Calculated properties

crystal	symmetry	theory	remark	magnetic moment [μB/formula unit]
TiFe6Ge6	Immm	DFT (PBEsol)	another spin order may be lower	8.14
monoclinic GaTe	C2/m	HSE06+D3	-	0.00
As$_{2}$BeSi$_{2}$	I4$_{1}$/amd	r2SCAN meta-GGA	-	0.00
F$_{6}$IrO$_{2}$P	Cmmm	DFT-LDA	another spin order may be lower	2.0
Ba$_{2}$NbO$_{6}$V	P4/mmm	DFT (PBE)	another spin order may be lower	1.65
Cs$_{2}$O$_{2}$	Immm	r2SCAN meta-GGA	-	0.00
CoSrTl$_{4}$	Cmcm	DFT (PBE)	-	0.00
Cs$_{2}$O$_{3}$Pb$_{2}$	R$\bar{3}$m	HSE06 hybrid DFT	-	0.00
C$_{26}$H$_{36}$NiO$_{4}$P$_{2}$	P$\bar{1}$	r2SCAN+rVV10	-	2.00
Al$_{6}$Co$_{3}$Cu$_{2}$Ir$_{3}$	Pm	r2SCAN meta-GGA	another spin order may be lower	5.56
CaN$_{2}$Zn$_{2}$	P$\bar{3}$m1	r2SCAN meta-GGA	-	0.00
MgO$_{4}$S	I4$_{1}$/amd	DFT (PBE)	-	0.00